DFT results

La4Sc4SeS (C2/m) was studied in HSE, where its density of electronic states g(E) within roughly 0.2 eV on either side of the Fermi level equals 1.365 states/eV per atom.
the W-Au compound WAu (Cmme) was studied in r2SCAN+SOC, where its density of electronic states g(E) within roughly 0.2 eV on either side of the Fermi level equals 0.516 states/eV per atom and its mean carrier speed at the Fermi energy equals 5.102 10⁵ m/s.
the rhenium niobium boride ReNbB2 (Amm2) was studied in HSEsol, where its density of electronic states g(E) within roughly 0.2 eV on either side of the Fermi level equals 0.329 states/eV per atom and its mean carrier speed at the Fermi energy equals 7.082 10⁵ m/s.
the Ti-Pt-In compound TiPt3In2 (P4/mmm) (in the TiRh3In2 lattice) was studied in optB86b-vdW, where its density of electronic states g(E) within roughly 0.2 eV on either side of the Fermi level equals 0.572 states/eV per atom.
the cerium iron germanide CeFeGe3 (I4mm) (at p = 5 GPa) was studied in r²SCAN (remark: doubtful: the average over energy may be far from the value at the Fermi level itself, and can even change the other way), where its density of electronic states g(E) within roughly 0.2 eV on either side of the Fermi level equals 0.762 states/eV per atom.
Within MS-PBEl, the titanium telluride Ti3Te (Pm-3n) (-1% axial strain in the [001] direction) is found to have a density of electronic states g(E) within roughly 0.2 eV on either side of the Fermi level of 1.448 states/eV per atom, an E(ε) − E(0) of 1.183 meV/atom and a uniaxial stress (tension positive) of -2.018 GPa.
Within optPBE-vdW, the zirconium nickel germanide ZrNiGe (P4/nmm) (at p = 5 GPa) is found to have a density of electronic states g(E) within roughly 0.2 eV on either side of the Fermi level of 0.497 states/eV per atom.
Within r²SCAN, Co2Pd2Ni3 (R3m) is found to have a density of electronic states g(E) within roughly 0.2 eV on either side of the Fermi level of 1.076 states/eV per atom, a spin polarization near the Fermi level of -70.29 % and a max. atomic spin moment m_s of 2.024 μB.
TiTeH2 (R-3m) (in the HfTeH2 lattice) was studied in optB88-vdW, where its density of electronic states g(E) within roughly 0.2 eV on either side of the Fermi level equals 0.188 states/eV per atom.
the Hf-Pd-Al compound HfPdAl2 (P4/mmm) (in the HfPdGa2 lattice) was studied in rev-vdW-DF2, where its density of electronic states g(E) within roughly 0.2 eV on either side of the Fermi level equals 0.413 states/eV per atom and its mean carrier speed at the Fermi energy equals 6.171 10⁵ m/s.
the scandium hafnium selenide Sc2HfSe4 (Cmmm) was studied in HSE, where its density of electronic states g(E) within roughly 0.2 eV on either side of the Fermi level equals 0.370 states/eV per atom.
Within HSE, a (110) film of Ca5PdAu4 (about 8 Å thick, with Cu for the outermost Au) is found to have a density of electronic states g(E) within roughly 0.2 eV on either side of the Fermi level of 0.457 states/eV per atom.
Mo3N (R-3c) (on the lattice of Ti3N) was studied in HISS, where its density of electronic states g(E) within roughly 0.2 eV on either side of the Fermi level equals 0.507 states/eV per atom.
Within HISS, Zn4Ag3 (I4/mmm) is found to have a density of electronic states g(E) within roughly 0.2 eV on either side of the Fermi level of 0.203 states/eV per atom.
Within GGA-PBEsol, Pb4SSe2Te (I-42m) (in the Hg4SSe2Te lattice) is found to have a density of electronic states g(E) within roughly 0.2 eV on either side of the Fermi level of 0.303 states/eV per atom.
Within HSE, NiAs-type VS (P63/mmc) (at 2.5 GPa) is found to have a density of electronic states g(E) within roughly 0.2 eV on either side of the Fermi level of 0.556 states/eV per atom and a mean carrier speed at the Fermi energy of 5.575 10⁵ m/s.
the Ta-Co-Cu compound Ta2Co3Cu (R-3m) was studied in WC, where its density of electronic states g(E) within roughly 0.2 eV on either side of the Fermi level equals 1.058 states/eV per atom.
WSi3C4 (Amm2) (-4.5% biaxial strain in (001), no Poisson relaxation) was studied in DFT-LDA, where its density of electronic states g(E) within roughly 0.2 eV on either side of the Fermi level equals 0.248 states/eV per atom.
Within WC, the V-Pt-Zn compound V2Pt3Zn (P4/mmm) (+1.6% biaxial strain in (110), no Poisson relaxation) is found to have a density of electronic states g(E) within roughly 0.2 eV on either side of the Fermi level of 0.637 states/eV per atom.
Within r²SCAN, the V-Ga compound VGa2 (P6222) is found to have a density of electronic states g(E) within roughly 0.2 eV on either side of the Fermi level of 0.752 states/eV per atom.
A (110) slab of Ru-Pt-Ni-Al compound RuPtNi2Al2 (~8 Å thick) was studied in GGA-PBEsol, where its density of electronic states g(E) within roughly 0.2 eV on either side of the Fermi level equals 0.764 states/eV per atom.
the Mo-Pt compound MoPt2 (Immm) was studied in MS-PBEl, where its density of electronic states g(E) within roughly 0.2 eV on either side of the Fermi level equals 0.576 states/eV per atom and its mean carrier speed at the Fermi energy equals 5.648 10⁵ m/s.
Within WC, C15 uranium dialuminide ([001] axis strained by +2.4%, remaining dimensions unchanged) is found to have a density of electronic states g(E) within roughly 0.2 eV on either side of the Fermi level of 1.780 states/eV per atom, a spin polarization near the Fermi level of 39.49 % and a max. atomic spin moment m_s of 2.018 μB.
BaCuSn (P-6m2) (on the lattice of BaAuSn) was studied in AM05, where its density of electronic states g(E) within roughly 0.2 eV on either side of the Fermi level equals 0.748 states/eV per atom and its mean carrier speed at the Fermi energy equals 3.864 10⁵ m/s.